{"compound": "V3Cr3GeSi", "space_group": "Ia-3", "method": "r²SCAN, quasi-harmonic to first order, at constant pressure, with the electrons' part, if any", "constant-pressure heat capacity Cp at 300 K computed with the r2SCAN functional [J/(mol K)]": 178.4}
{"compound": "Zr2CuSb3", "space_group": "P-4m2", "method": "r²SCAN, quasi-harmonic to first order, at constant pressure, with the electrons' part, if any", "constant-pressure heat capacity Cp at 300 K computed with the r2SCAN functional [J/(mol K)]": 149.4}
{"compound": "CuB2O4 (copper metaborate)", "space_group": "I-42d", "method": "r²SCAN, quasi-harmonic to first order, at constant pressure, with the electrons' part, if any", "constant-pressure heat capacity Cp at 300 K computed with the r2SCAN functional [J/(mol K)]": 93.1}
{"compound": "YAgO2", "space_group": "P63/mmc", "method": "r²SCAN, quasi-harmonic to first order, at constant pressure, with the electrons' part, if any", "constant-pressure heat capacity Cp at 300 K computed with the r2SCAN functional [J/(mol K)]": 83.6}